Computed values

ZrHfC₂ (P4/mmm), evaluated at temperature T = 300 K | DFT (r2SCAN) | cubic forces at classical thermal displacements percent of harmonic 9 | four phonon percent of heat carrying phonons scattering 4 | tunnelling percent of conductivity 0.00
Bi₄O₇ (P1̄) | DFT (r2SCAN) | lowest optical phonon at the zone centre (negative if imaginary) 51.56 cm⁻¹ | mean electronic relative permittivity 6.093 | long-wavelength refractive index (mean over directions) 2.468
In4Sn3O12 (P1), F on O's site, site 1a at 0.08 0.59 0.91 | r2SCAN with HSE06 band edges (remark: further charges may be stable; Its formation energy is below zero at every Fermi level, so either the crystal takes up this defect in bulk, or a competing phase that would limit it isn't listed) | transition level above valence band (+1/0) 2.74 eV | transition level below conduction band (+1/0) 0.01 eV
Sr2MgGe2O7 (P-421m) | DFT (r2SCAN) | elastic constant (C11) 139 GPa | elastic constant (C12) 65.2 GPa | elastic constant (C13) 52.0 GPa | elastic constant (C33) 139 GPa | elastic constant (C44) 32.8 GPa | elastic constant (C66) 50.0 GPa